According to DFT-PBEsol, Pb [Fm-3m] has a unit cell volume (4 atoms) of 120.2 Å³.
At the DFT (r2SCAN) level, cubic Cu$_{3}$LiTe$_{4}$Ti [#215] shows a unit cell volume (9 atoms) of 225.5 Å³.
At the DFT-PBE level, cubic AuGaLi$_{2}$ [#216] shows a unit cell volume of 242.2 Å³ and a number of atoms in the cell of 16.
At the r²SCANh level, monoclinic MgP$_{4}$Zn [#7] shows a conventional cell volume of 255.4 Å³ and a number of atoms in the cell of 12.
According to PET-OMat-S+D3(BJ) (machine-learned potential), Mg2PbMnO6 [R3] has a unit-cell volume (hexagonal axes) of 330.2 Å³ and a number of atoms in the cell of 30.
According to hybrid DFT (HSE06), tetragonal CoNiSb$_{2}$Zr$_{2}$ [#115] has a unit cell volume of 111.2 Å³, a number of atoms in the cell of 6 and a volume per atom of 18.54 Å³.
According to r²SCAN+SOC, trigonal Pb$_{2}$Sn$_{2}$Te$_{5}$Zn [#156] has a unit cell volume (10 atoms) of 335.0 Å³.
According to DFT (r2SCAN), monoclinic Fe$_{2}$InPt$_{8}$ [#12] has a conventional cell volume (22 atoms) of 335.5 Å³ and a volume per atom of 15.25 Å³.
According to PET-OMat-S (machine-learned potential), tetragonal Ge$_{3}$VZr$_{4}$ [#140] has a volume of the unit cell of 590.4 Å³, a number of atoms in the cell of 32 and a volume per atom of 18.45 Å³.
According to MACE-MPA-0 (machine-learned potential), tetragonal LuO$_{6}$Sc$_{2}$Y [#123] has a unit cell volume of 128.2 Å³ and a number of atoms in the cell of 10.
According to DFT (r2SCAN), monoclinic GaSn$_{2}$ [#12] has a unit-cell volume (Z = 2) of 148.6 Å³.
At the DFT (r2SCAN) level, tetragonal Mg$_{4}$NiRh [#97] shows a conventional cell volume of 211.1 Å³ and a number of formula units Z of 2.
According to DFT (r2SCAN), Ir3Si2 [P-3m1] has a volume of the unit cell (5 atoms) of 70.54 Å³.
According to DFT-PBE, orthorhombic Al$_{2}$LaLuO$_{6}$ [#44] has a cell volume of 214.9 Å³ and a number of atoms in the cell of 20.
At the DFT (r2SCAN) level, tetragonal Ga$_{2}$MnNi$_{9}$ [#123] shows a unit cell volume (12 atoms) of 133.3 Å³.
According to PET-OMAD-S (machine-learned potential), monoclinic GaInO$_{3}$ [#12] has a unit cell volume (Z = 4) of 231.7 Å³ and a volume per atom of 11.59 Å³.